Computed values

Fe<sub>4</sub>CoAl<sub>2</sub> (#166) by r2SCAN, harmonic → top of the phonon spectrum by r2SCAN 360 cm⁻¹, lowest phonon among the waves that double the cell (negative if imaginary) by r2SCAN 90 cm⁻¹, ratio of the lowest phonon gap's upper edge to its lower (1 if there is no gap) by r2SCAN 1, harmonic heat capacity per volume at 298 K by r2SCAN 3.08 MJ/(m³·K)